DFT results

LaBi2S4Br (C2/m) / r²SCAN+rVV10 / magnetic moment 0.00 μB/formula unit